DFT results

r2SCAN meta-GGA predicts that Co2ZnAl [Fm-3m] has a CIE L* of 77, a color coordinate a* of 4, a CIELAB b* of 6 and a chroma (C*$_{ab}$) of 7.
r2SCAN+rVV10 gives the (213) chalcopyrite ZnGeSb$_{2}$ surface (remark: may be polar) a surface energy γ of 0.77 J/m2.
r2SCAN+U shifted to the HSE06 gap gives CeYAl2O6 [Imm2] a refractive index extrapolated to infinite wavelength of 1.94, a high-frequency dielectric constant ε$_{∞}$ of 3.76, a refractive index at a wavelength of 589 nm of 1.96, a zero-frequency electronic birefringence Δn(0) of 0.036, a Δn(589 nm) of 0.037 and a reciprocal dispersive power of 54.
r2SCAN meta-GGA gives Mg$_{14}$NbSn [Amm2] a Nb 4d orbital occupancy per atom of 5.0, an occupied Nb 4d band centre relative to E$_{F}$ of -1.54 eV, a Sn 5s orbital occupancy per atom of 1.7, an occupied Sn 5s band centre relative to E$_{F}$ of -7.82 eV, a Sn 5p orbital occupancy per atom of 3.9 and an occupied Sn 5p band centre relative to E$_{F}$ of -3.08 eV.